First-principles data

## Li3TaO4 (No. 31), at 7.5 GPa
HSE06+BSE results
exciton binding energy (lowest direct state): 1.025 eV
lowest bright exciton energy: 4.718 eV
n at 589 nm including e–h interaction: 1.964

## CsHO (No. 36), +3% biaxial strain in the (001) plane, other dimensions held
G0W0+BSE results
exciton binding energy (lowest direct state): 0.741 eV
n at 589 nm including e–h interaction: 1.744

## CsTaO3 (R-3)
HSE06+BSE results
exciton binding energy (lowest direct state): 1.258 eV
lowest bright exciton energy: 4.534 eV
n at 589 nm including e–h interaction: 1.968

## BaGeAs2O8 (No. 12), -2% biaxial strain in the (001) plane
G0W0+BSE results
exciton binding energy (lowest direct state): 0.745 eV
lowest bright exciton energy: 5.417 eV
n at 589 nm including e–h interaction: 1.806